TaNi6Sn (P4/mmm), +1% biaxial strain in the (110) plane; DFT (PBEsol); lowest optical phonon at the zone centre (negative if imaginary) 111.5 cm⁻¹
ε-Cu3Sn (Pmmn), +1.6% biaxial strain in the (001) plane, other dimensions held; DFT (PBEsol); lowest optical phonon at the zone centre (negative if imaginary) 88.99 cm⁻¹